Ba2Ta4Se5S3 in Cm / r2SCAN+rVV10 / formation energy: -1.43 eV/atom